Simulation summary

compound & space group & method & result \\
\hline
orthorhombic Pb$_{2}$STe & Pmc2$_{1}$, no. 26 & PET-OMat-S (machine-learned potential) & cell volume 306.2 Å³; number of atoms in the cell 8 \\
monoclinic ZrBrCl & P2$_{1}$/m, no. 11 & HSE06+D3 & cell volume V (6 atoms) 146.1 Å³ \\
trigonal Sn$_{2}$CuCo & P$\bar{3}$m1, no. 164 & MACE-MPA-0 (machine-learned potential) & cell volume 71.99 Å³; number of formula units Z 1 \\
monoclinic AgVS$_{2}$O$_{8}$ & C2/m, no. 12 & r²SCAN+U & conventional cell volume (24 atoms) 308.2 Å³ \\
orthorhombic IrRuO$_{4}$ & Cmmm, no. 65 & PET-OMat-S (machine-learned potential) & volume of the unit cell (12 atoms) 129.5 Å³; volume per atom 10.79 Å³ \\
rhombohedral NbLiO$_{2}$ & R3m, no. 160 & GGA-PBEsol & volume of the conventional unit cell (hexagonal axes) 114.2 Å³; number of formula units Z 3 \\
Au5In & P2/m & r²SCAN & unit cell volume (6 atoms) 108.6 Å³; volume per atom 18.09 Å³ \\
hexagonal Kr & P6$_{3}$/mmc, no. 194 & r²SCAN+D3(BJ) & conventional cell volume (2 atoms) 92.64 Å³; volume per atom 46.32 Å³ \\
monoclinic MnTi$_{6}$Ge & C2/m, no. 12 & r²SCAN & volume of the unit cell 1016 Å³; number of atoms in the cell 64 \\
orthorhombic RhMgGe & Pnma, no. 62 & r²SCAN & cell volume V (12 atoms) 194.9 Å³ \\
orthorhombic HgCa$_{2}$Br$_{6}$ & Pnnm, no. 58 & rev-vdW-DF2 & unit-cell volume 568.1 Å³; number of atoms in the cell 18; volume per atom 31.56 Å³ \\
orthorhombic NbSnO$_{3}$F & Pna2$_{1}$, no. 33 & r²SCAN+rVV10 & cell volume (Z = 4) 339.4 Å³ \\